First-principles data

Task: estimate the r²SCAN result for Mg3Sc (Pm-3n).
Answer: total magnetic moment 0.00 μB/formula unit

Task: estimate the r²SCAN result for Bi2SnCa (P4/mmm).
Answer: total magnetic moment 0.00 μB/formula unit

Task: estimate the r²SCAN result for Y6NiZnSn (Immm).
Answer: total magnetic moment 0.00 μB/formula unit

Q: What does HISS give for Ag4Ru (R-3m) (remark: another spin order may be lower)?
A: The total magnetic moment is 2.14 μB/formula unit.

Task: estimate the r²SCAN result for La8Ge5As (I-4).
Answer: total magnetic moment 0.00 μB/formula unit

Task: estimate the r²SCAN+rVV10 result for Ge2P2Se6 (R-3).
Answer: total magnetic moment 0.00 μB/formula unit

Task: estimate the HISS result for RhNaF6 (R-3) (remark: other calculations of this phase find no net moment).
Answer: total magnetic moment 2.0 μB/formula unit

Q: What does r²SCAN+U give for Y3Ti4O12 (Pnma)?
A: The total magnetic moment is 0.00 μB/formula unit.

Task: estimate the r²SCAN result for SnAg2Li2 (R-3m).
Answer: total magnetic moment 0.00 μB/formula unit

Q: What does r²SCAN give for NaSr2Ga7 (C222)?
A: The total magnetic moment is 0.00 μB/formula unit.

Q: What does WC give for CsTiSe2 (C2/c) (remark: other calculations of this phase find no net moment)?
A: The total magnetic moment is 1.0 μB/formula unit.

Q: What does r²SCAN+rVV10 give for VFe2LiS4 (Fmm2)?
A: The total magnetic moment is 0.00 μB/formula unit.